Computed values

* La4FeBi2 (space group I4/mmm): r2SCAN+rVV10 N(E_F) with SOC 0.69 per eV per atom
* Pt3Ag2Cu (space group P-3m1), -2% uniaxial strain along [11-20]: DFT (PBEsol) wavenumber of the lowest-lying optical phonon at the Brillouin zone centre (negative if imaginary) 32.89 cm^-1